Calculated properties

Ca₂Zn₅Al₃ (space group P-4m2, tetragonal) by r2SCAN → ΔE_hull 76 meV/atom, E_coh per atom 2.48 eV/atom, DOS at E_F 0.39 per eV per atom, band value of the electronic specific heat coefficient 9.3 mJ/(mol K²), ρ_calc 4.20 g/cm3
Fe₂PtCu (space group P4/mmm, tetragonal) by r2SCAN → ΔE_hull 27 meV/atom, E_coh per atom 4.89 eV/atom, DOS at E_F 0.53 per eV per atom, band value of the electronic specific heat coefficient 5.04 mJ/(mol K²), ρ_calc 11.97 g/cm3, ΔE_f with SOC -0.161 eV/atom
Nb₅Ga₃B (space group P6₃/mcm, hexagonal) by r2SCAN → ΔE_hull 0.0 meV/atom, E_coh per atom 5.76 eV/atom, DOS at E_F 0.31 per eV per atom, band value of the electronic specific heat coefficient 6.48 mJ/(mol K²), ρ_calc 8.12 g/cm3
Ni3O4 (space group C2/m) by r2SCAN+U → ΔE_hull 57 meV/atom, DOS at E_F 0.03 per eV per atom, band value of the electronic specific heat coefficient 0.56 mJ/(mol K²), ρ_calc 5.79 g/cm3